decane in P-1 / LDA (remark: doubtful: it includes the strain energy of another functional's geometry) / energy of formation -0.23 eV per atom